Computed values

With r2SCAN+rVV10 with HSE06 band edges, we obtain for Re vacancy in Re6Se7I4 (space group R3c) (site 18b at 0.16 0.02 0.57) (remark: further charges may be stable) a (+/0) thermodynamic transition level above the valence band edge of 0.50 eV, a (+/0) thermodynamic transition level below the conduction band edge of 1.99 eV, a (0/-) thermodynamic transition level above the valence band edge of 1.12 eV, a (0/-) thermodynamic transition level below the conduction band edge of 1.37 eV, a (-/2-) thermodynamic transition level above the valence band edge of 1.91 eV and a (-/2-) thermodynamic transition level below the conduction band edge of 0.58 eV.